{"compound": "CsRbAgSb", "space_group": "P21/m, no. 11", "method": "MACE-MPA-0 (machine-learned potential)", "volume of the unit cell (Z = 2) [Å³]": 327.1}
{"compound": "Sn3P4", "space_group": "P-43m, no. 215", "method": "DFT-LDA", "volume of the unit cell [Å³]": 164.4, "number of atoms in the cell": 7, "volume per atom [Å³]": 23.49}
{"compound": "CoCuAl2", "space_group": "Imm2", "method": "r2SCAN meta-GGA", "volume of the unit cell [Å³]": 97.42, "number of atoms in the cell": 8, "volume per atom [Å³]": 12.18}
{"compound": "La2Lu2PSbBi2", "space_group": "P2/m", "method": "HSE06 hybrid DFT", "volume of the unit cell [Å³]": 244.9, "number of formula units Z": 1}
{"compound": "Cd4SSe2Te", "space_group": "I-42m, no. 121", "method": "DFT (PBEsol)", "volume of the unit cell [Å³]": 457.3, "number of formula units Z": 2, "volume per atom [Å³]": 28.58}
{"compound": "YIn2AlN4", "space_group": "Pmm2, no. 25", "method": "DFT (PBE)", "volume of the unit cell (8 atoms) [Å³]": 100.1, "volume per atom [Å³]": 12.51}
{"compound": "TiFeTe4", "space_group": "P2/m, no. 10", "method": "rVV10", "volume of the unit cell [Å³]": 158.5, "number of formula units Z": 1}
{"compound": "C30H32Cl2Cu2N6O2S2", "space_group": "C2/m", "method": "r2SCAN+rVV10", "volume of the unit cell [Å³]": 1465, "number of atoms in the cell": 152, "volume per atom [Å³]": 9.640}